Task: estimate the r2SCAN with independent particles and HSE06's gap result for α-Hg2MoO4 in C2/c.
Answer: constringence 7.8, variation of the optical absorption onset with polarisation 0.30 eV, independent-particle electronic dielectric constant 6.09, photovoltaic efficiency limit for an absorber thickness of 500 nm 6.9 % and linear absorption coefficient at a wavelength of 589 nm 0.00 per μm